| crystal | space group | method | remark | net moment per formula unit [μB] |
|---|---|---|---|---|
| monoclinic SnSiF | P2/c, No. 13 | r2SCAN+rVV10 | - | 0.00 |
| Be2PN3 | Cmc21 | HSE06 | - | 0.00 |
| monoclinic Fe2Ga3N5 | C2, No. 5 | r2SCAN | - | 0.00 |
| Mn6MoO12 | R-3 | r2SCAN | - | 0.00 |
| VS2 | R3m | r2SCAN+rVV10 | other calculations of this phase find no net moment | 0.92 |
| RaCa2Y6O12 | P-6 | r2SCAN | - | 0.00 |
| tetragonal KFe2Sb2 | I4/mmm, No. 139 | PBEsol | another spin order may be lower | 4.06 |
| tetragonal PdNi2Zn | P4/mmm, No. 123 | r2SCAN+rVV10 | another spin order may be lower | 1.38 |
| hexagonal TaCo3 | P63/mmc, No. 194 | r2SCAN | - | 1.8 |
| orthorhombic CsCuTe | Pnma, No. 62 | r2SCAN | - | 0.00 |
| 2H-LaBr2 | P63/mmc | r2SCAN+rVV10 | - | 0.00 |
| La4AlTe3 | Pm-3m | r2SCAN+rVV10 | - | 0.00 |
| cubic MnCuP | F-43m, No. 216 | r2SCAN+rVV10 | - | 0.00 |
| orthorhombic YAu3 | Pmmn, No. 59 | r2SCAN | - | 0.00 |
| orthorhombic Ti3Mn3InBi | Amm2, No. 38 | PBEsol | doubtful; another spin order may be lower | 4.26 |
| rhombohedral Tl2BiU3O12 | R-3m, No. 166 | r2SCAN | - | 1.00 |
| cubic ferrosoferric oxide | Fd-3m, No. 227 | PBEsol | not the ground state | 6.00 |
| tetragonal CsRh2As2 | I4/mmm, No. 139 | r2SCAN+rVV10 | - | 0.00 |
| triclinic CsZn4SbTe3O16 | P-1, No. 2 | PBEsol | - | 0.00 |
| cubic Cs2PtHg | Fm-3m, No. 225 | PBE | - | 0.00 |
| cubic lanthanum(III) sulfide | Ia-3, No. 206 | r2SCAN+rVV10 | - | 0.00 |
| orthorhombic Sn2IrO6 | Pmma, No. 51 | r2SCAN | the magnetic order is undecided | 0.00 |
| monoclinic FePd2Ni | P2/m, No. 10 | LDA | another spin order may be lower | 4.29 |
| Cs3(HF2)2I | Amm2 | r2SCAN+rVV10 | - | 0.00 |
| PrB4 | P4/mbm | r2SCAN | 4f moments left out | 0.00 |
| triclinic Li4TeO5 | P-1, No. 2 | r2SCAN | - | 0.00 |
| Ti2MnB6 | R-3m | PBE | another spin order may be lower | 2.42 |
| tetragonal V4C3 | I4/mmm, No. 139 | r2SCAN | - | 0.00 |
| orthorhombic SrPd2Sn4 | Cmcm, No. 63 | r2SCAN+rVV10 | - | 0.00 |
| TlAl3Te5 | I212121 | r2SCAN+rVV10 | - | 0.00 |
| monoclinic KTaOBr4 | C2, No. 5 | HSE06+D3 | - | 0.00 |
| hexagonal HfBeSi | P63/mmc, No. 194 | r2SCAN | - | 0.00 |